* Pd(IO3)2 (Pbca): r2SCAN, corrected for spin-orbit coupling E_f -0.29 eV atom⁻¹
* cubic Sm₃Ga (Pm-3m, No. 221): r²SCAN reflectance at 450 nm 53 %, reflectance at 550 nm 66 %, reflectance at 633 nm 66 %, reflectance at 650 nm 66 %